Simulation summary

Crystal  Method  Interface energy [J/m²]
Cr/GaAs(001) contact  r2SCAN meta-GGA  1.63